DFT results

At the r²SCAN+rVV10 level, the W(110)/ZnF2(110) (rutile structure) interface (remark: this method failed a lab check: a work of adhesion's change between two substrates) shows a work of separation of 1.00 J/m², a work of adhesion (at most twice the metal's surface energy) of 1.00 J/m² and a contact angle of 138 degrees.
At the r²SCAN level, TmCoGe (space group Pnma) shows an elastic constant (C11) of 194 GPa, an elastic constant (C12) of 42.0 GPa, an elastic constant (C13) of 61.5 GPa, an elastic constant (C22) of 217 GPa, an elastic constant (C23) of 80.4 GPa and an elastic constant (C33) of 156 GPa.
According to r²SCAN+rVV10, monolayer ScOBr stacked on monolayer HfS2 has a binding energy of 10.9 meV/Å², a spacing of 3.44 Å and an interface dipole of -0.0585 eV.
At the r²SCAN level, Cs3PbCd2F9 (space group P-3m1) shows a calculated least direct gap of 4.92 eV and a calculated band gap with spin-orbit coupling of 3.76 eV.
According to r²SCAN, Ti4PdAl (space group P4/mmm) has a quadrupole coupling size (Al) of 2.53 MHz and a highest NQR line (Al) of 0.758 MHz.
At the r²SCAN+rVV10 level, C11H9N5O6 (space group P-1) shows a formation energy of -0.2 eV per atom.
According to r²SCAN, Na2SICl3Br2 (space group Fmm2) has a lowest optical phonon at the zone centre (negative if imaginary) of -41.52 cm⁻¹, a mean electronic relative permittivity of 4.151 and a long-wavelength refractive index (mean over directions) of 2.037.
At the r²SCAN+rVV10 with HSE06 band edges level, TaN(100) (Fm-3m) on top of MgB7(010) (Imma) (remark: this method failed a lab check: a barrier's change between two metals on one substrate) shows an electron barrier of 1.35 eV and a hole barrier of 0.81 eV.
At the r²SCAN level, CaZr3N4 (space group P63/mmc) shows a plasma frequency of 4.37 eV, a rms Fermi velocity of 6.46 ×10⁵ m/s, a resistivity times mean free path of 17.3 ×10⁻¹⁶ Ω m², a lowest plasma frequency of 3.42 eV, a highest plasma frequency of 4.78 eV and a resistivity times mean free path along best axis of 14.6 ×10⁻¹⁶ Ω m².
According to SCAN+rVV10, TiSnSe2S2 (space group Cm) (superlattice period 1 + 1) has a density of states within about 0.4 eV of the Fermi level of 0.230 states/eV per atom.
At the a dielectric-dependent hybrid with spin–orbit coupling level, β-Al0.5Ga1.5O3/β-Al1.5Ga0.5O3 on β-Al0.5Ga1.5O3(010) (remark: this method failed a lab check: barrier for holes) shows a hole barrier from the first layer into the second of 0.192 eV.
According to HSE, a nearest-neighbor Sc_Ga–F_i pair in wurtzite GaN (remark: Sc_Ga–F_i(+1) can rearrange into a lower defect; Sc_Ga–F_i can rearrange into a lower defect; the host may rearrange around Sc_Ga–F_i(+1)) has a transition level above valence band (+1/-1) of 0.59 eV and a transition level below conduction band (+1/-1) of 2.61 eV.
According to r²SCAN shifted to the HSE06 gap, BaP2TeS8 (space group R-3) has a calculated onset above band gap of 0.08 eV, an onset of direct absorption at 10 per μm of 2.00 eV, a direct absorption at 589 nm of 22 per μm and an efficiency of an ideal solar cell 0.5 μm thick by direct absorption of 22.2 %.
According to SOGGA, CaMgScIn (space group F-43m) has a bulk modulus of 48 GPa.
According to optB86b-vdW, Hf2MoPt (space group Fm-3m) has a density of states within about 0.4 eV of the Fermi level of 0.421 states/eV per atom.
According to GGA-PBEsol, Mg2Zr2Al (space group I4/mmm) has a calculated band gap of 0.0 eV.
According to r²SCAN+rVV10, PtAs2(100) (Pa-3) on top of CuInTe2(001) (I-42d) has a work of separation of 1.07 J/m², a shortest distance across of 2.30 Å and an interface dipole of -0.397 eV.
At the mBEEF level, MgBeSi2As4 (space group I-4) ((001)-plane biaxial strain: -3%, cell clamped out of plane) shows a hole mass (harmonic mean over directions) of 0.301 m_e, an energy relative to the unstrained cell of 21.64 meV/atom and a mean in-plane stress, positive in tension of -5.798 GPa.
According to r²SCAN shifted to the HSE06 gap with spin–orbit coupling, FrPaF6 (space group R-3) has a refractive index at long wavelengths of 1.52, an electronic permittivity of 2.30, a refractive index at 589 nm of 1.53, a birefringence at long wavelengths of 0.020, a birefringence at 589 nm of 0.021 and a Abbe number of 72.
According to r²SCAN, a (01-12)-oriented Hf3NbC4 surface (space group R-3m) (terminated by a half layer of Hf over 2 C) has an outer atoms move out from slab middle (Hf) of -0.14 Å.
According to Boltzmann equation in r²SCAN, CaBi2O6 (space group P-31m) has a share of the lattice thermal conductivity that is tunnelling between modes in r2SCAN at 300 K of 3.04 %, a ratio of the best direction's lattice thermal conductivity to the worst's at 300 K by the Boltzmann equation in r2SCAN of 2.21, a lattice thermal conductivity in its worst direction at 300 K by the Boltzmann equation in r2SCAN of 3.73 W/(m K), a mean width of the phonons, as a share of their frequency, in r2SCAN at 300 K of 1.5 % and a mean lattice thermal conductivity at 300 K by the Boltzmann equation in r2SCAN of 6.72 W/(m K).
According to r²SCAN+U, SrV3(BO3)4 (space group P1) has a formation energy of -2.7 eV per atom.
According to r²SCAN+rVV10 and r²SCAN, MgIn2SnAs4 (space group I-42m) has an electron Frohlich coupling of 0.088, an electron polaron binding of 2.5 meV, an electron polaron mass of 0.052 m_e, a hole Frohlich coupling of 0.272, a hole polaron binding of 7.8 meV and a mean longitudinal polar phonon of 29 meV.
At the SevenNet-0 (machine-learned potential) level, ZnMoF6 (space group R-3) shows a lowest optical phonon at the zone centre (negative if imaginary) of -171.0 cm⁻¹.